DFT results

CsCl-type YCd, neutral Cd monovacancy (V<sub>Cd</sub>), in the cadmium-rich limit; r2SCAN; energy of formation 1.78 eV
TlAcBi2O6 [R3]; r2SCAN + spin-orbit coupling; valence-band spin-splitting energy 61 meV; CB spin splitting 200 meV
Na<sub>4</sub>MgWN<sub>4</sub> [I222]; HSE06; cell volume per atom 14.8 A^3/atom
Ge<sub>2</sub>Te<sub>2</sub>S [Cmc2<sub>1</sub>]; r2SCAN+rVV10; density of electronic states at ε<sub>F</sub> 0.38 per eV per atom
Mg2AgGa2 [P4/mbm]; r2SCAN; plasma energy ħω_p 6.22 eV; square root of the mean-square Fermi velocity 9.75 ×10⁵ m/s; resistivity–mean free path product (ρλ) 13.2 ×10⁻¹⁶ Ω m²; minimum plasma frequency 5.49 eV; largest principal value of ω<sub>p</sub> 7.47 eV; product of resistivity and electron mean free path along the most favourable axis 9.82 ×10⁻¹⁶ Ω m²
Ac<sub>2</sub>GeI<sub>2</sub> [R-3m]; r2SCAN+rVV10; E<sub>f</sub> -1.46 eV/atom
amorphous Ge36In5Se59; r2SCAN+rVV10 (remark: a learned potential made the glass); density 4.63 g cm⁻³
Cd6S2TeSe3 [Cm]; r2SCAN; E<sub>f</sub> -0.73 eV/atom
Cu5Si [P-62m], -1% uniaxial strain along [11-20]; HSE06; minimum optical phonon frequency ω<sub>min</sub> at the Γ point (imaginary modes negative) 90.99 cm-1
Sc2MgZr [P4/mmm]; r2SCAN; cell volume per atom 23.8 A^3/atom
K<sub>2</sub>NdP<sub>5</sub>O<sub>15</sub> [Cc]; r2SCAN; stiffness matrix element C<sub>46</sub> -0.2 GPa
Sr<sub>2</sub>V<sub>0.467</sub>Ir<sub>0.533</sub>O<sub>4</sub> [I4/mmm], random alloy; r2SCAN+U (remark: One of its two starts of the spins gave no result, and may have been far lower, so its energies are only upper limits); average magnitude of the local Ir spin moment (atomic spheres) 0.26 μB; average magnitude of the local V spin moment (atomic spheres) 0.54 μB
LiCa4Tl3 [R-3m]; r2SCAN; incompressibility 32 GPa
Y3Pt7Ga4 [C2/m]; r2SCAN; mean atoms-in-molecules (AIM) charge on Y 1.82 e; mean atoms-in-molecules (AIM) charge on Pt -1.03 e; mean atoms-in-molecules (AIM) charge on Ga 0.43 e
MAX-phase Nb<sub>2</sub>GaC; r2SCAN; ħω_p 4.6 eV; Fermi-surface rms of the electron group velocity 0.51 ×10⁶ m/s; density of states at the Fermi level for both spins 0.45 per eV per atom; Eliashberg coupling constant λ 0.43; electron-phonon coupling parameter for transport 0.48; energy below which phonons contribute 50% of the transport coupling constant λ<sub>tr</sub> 23 meV
InZr<sub>4</sub>S<sub>8</sub> [R-3m]; r2SCAN; net magnetization 0.00 μB/atom
Sr<sub>6</sub>AsS<sub>4</sub> [Cmcm]; r2SCAN+rVV10; Sr 4d partial density of states at the Fermi level per eV per Sr atom 0.035; As 4s partial density of states at the Fermi level per eV per As atom 0.001; As 4p partial density of states at the Fermi level per eV per As atom 0.017; S 3p partial density of states at the Fermi level per eV per S atom 0.002
a-O<sub>0.6667</sub>Hf<sub>0.3333</sub>, Te-for-Hf substitution (Te<sub>Hf</sub>), mean across sites; HSE06 (remark: this method missed its lab check; a learned potential made the glass); vertical (Franck–Condon) 0 → +1 transition level above the VBM 0.49 eV; vertical charge transition level below the CBM, charge 0 to +1 5.13 eV; vertical (Franck–Condon) -1 → 0 transition level above the VBM 2.15 eV; vertical charge transition level below the CBM, charge -1 to 0 3.47 eV
alpha-Cu3V2O8 [P-1]; r2SCAN+U+rVV10; shear modulus G 35 GPa; Young's modulus 92 GPa
MnPd6Pt5 [Cmmm]; r2SCAN; density of electronic states at ε<sub>F</sub> 1.32 per eV per atom
Lu<sub>2</sub>ZrO<sub>5</sub> [P-1], NM calculation; r2SCAN; cell volume per atom 13.1 A^3/atom
MgZrNi<sub>2</sub> [P4/mmm], ordered P4/mmm structure with 33% unlike-atom pairs; PBEsol; near-Fermi-level density of states (DOS, window half-width ≈ 0.4 eV) 0.694 states/eV per atom
Nb<sub>2</sub>C [Pbcn]; r2SCAN; stiffness matrix element C<sub>11</sub> 418 GPa; stiffness matrix element C<sub>12</sub> 185 GPa; stiffness matrix element C<sub>13</sub> 140 GPa; stiffness matrix element C<sub>22</sub> 388 GPa; stiffness matrix element C<sub>23</sub> 180 GPa; stiffness matrix element C<sub>33</sub> 421 GPa
HfNi2P2 [P-3m1]; PBEsol; elastic tensor component C<sub>44</sub> 73.77 GPa; intraband plasma frequency ω<sub>p</sub> (isotropic average) 5.347 eV; intraband plasma energy for polarisation parallel to the basal plane 5.192 eV; intraband plasma frequency ω<sub>p</sub> (E ∥ c) 5.644 eV; orientation-averaged ρλ product 8.131 10⁻¹⁶ Ω m²; basal-plane resistivity scaling figure of merit (ρ<sub>0λ</sub>) 8.559 10⁻¹⁶ Ω m²
Rh2NiSn [I4/mmm]; r2SCAN; unscreened free-carrier plasma energy ħω_p 5.09 eV; smallest eigenvalue of the unscreened plasma frequency tensor 4.47 eV; ħω of the lowest plasmon 16.50 eV; localised surface plasmon Q factor (−ε<sub>1</sub>/ε<sub>2</sub>) for 633 nm light 0.07; opaque-surface solar absorptance α<sub>sol</sub> 39 %; luminous transmittance T<sub>lum</sub> for a 10 nm thin film 20 %
BaPr2ZnO5 [I4/mcm]; r2SCAN; electron effective mass in the ab plane 0.59 m_0; electron mass parallel to the c-axis 1.8 m_0
LiZrCoPb [P4<sub>2</sub>/mmc]; r2SCAN+rVV10; near-Fermi-level density of states (DOS, window half-width ≈ 0.4 eV) 0.321 states/eV per atom; spin polarization around the Fermi energy -23.02 %; largest local magnetic moment (spin contribution) 1.171 μB; energy relative to the ordered F-43m structure 156.2 meV/atom
a-Ti<sub>0.43</sub>La<sub>0.31</sub>Ta<sub>0.21</sub>Nb<sub>0.05</sub>O<sub>1.975</sub>; r2SCAN with HSE06's shift (remark: a learned potential made the glass); computed band gap energy by the Tauc method 4.408 eV; n(633 nm) 2.185
Ga<sub>2</sub>Al<sub>5</sub>P<sub>7</sub> [R3m], +2% uniaxial strain parallel to [11-20]; HSE06; computed E<sub>gap</sub> 2.09 eV
ordered LiSn<sub>1.5</sub>Ge<sub>0.5</sub>Te<sub>3</sub> [C2/m]; r2SCAN; E<sub>f</sub> -0.42 eV/atom
CuNi<sub>4</sub>Se<sub>8</sub> [F-43m]; r2SCAN; shear modulus G 24.9 GPa; Young's modulus 66.0 GPa; ν 0.33; density 6.20 g cm⁻³; bulk modulus −V(∂P/∂V) 63.9 GPa; universal anisotropy index (5G_V/G<sub>R</sub> + K<sub>V</sub>/K<sub>R</sub> − 6) 0.10
Ag(111) contact to monolayer PdSe<sub>2</sub>; r2SCAN+rVV10 with HSE06 band edges (remark: this method failed a lab check: a barrier's change between two contacts, against spectra); Schottky barrier Φ<sub>n</sub> 0.755 eV; Schottky barrier Φ<sub>p</sub> 1.49 eV